Computed values

r2SCAN gives Pb$_{4}$GeS$_{5}$ (space group I4) a cell volume V of 513.8 Å³ and a number of formula units Z of 2.

r2SCAN predicts that cubic GeSe has a cell volume V of 177.1 Å³ and a number of formula units Z of 4.

r²SCAN+rVV10 gives Be$_{2}$MgP$_{2}$ (space group P$\bar{3}$m1) a cell volume V of 71.00 Å³, a number of formula units Z of 1 and a volume per atom of 14.20 Å³.

PBEsol predicts that NbTaN$_{2}$ (space group Amm2) has a cell volume V of 255.6 Å³, a number of formula units Z of 6 and a volume per atom of 10.65 Å³.

r2SCAN predicts that In4AlAs5 (space group I-4) has a cell volume V of 544.3 Å³ and a number of formula units Z of 2.

PBEsol predicts that PtMo (space group P4/mmm) has a cell volume V of 29.80 Å³ and a number of atoms in the cell of 2.

r²SCAN+rVV10 gives TaTe2 (space group P-6m2) a cell volume V of 331.1 Å³, a number of formula units Z of 4 and a volume per atom of 27.59 Å³.

r2SCAN gives IrRuMnNb (space group F$\bar{4}$3m) a cell volume V of 240.8 Å³ and a number of formula units Z of 4.

r2SCAN predicts that Ga3AlBi3N (space group Pmm2) has a cell volume V (Z = 1) of 192.5 Å³.

PBEsol gives Ni$_{2}$CoPtGe$_{2}$ (space group P4mm) a cell volume V of 75.93 Å³ and a number of atoms in the cell of 6.

PBEsol predicts that In$_{3}$AuPd (space group P2/m) has a cell volume V of 207.0 Å³, a number of atoms in the cell of 10 and a volume per atom of 20.70 Å³.

PET-OMat-S (machine-learned potential) predicts that PbGe3STe2Se (space group Cm) has a cell volume V of 438.6 Å³, a number of atoms in the cell of 16 and a volume per atom of 27.41 Å³.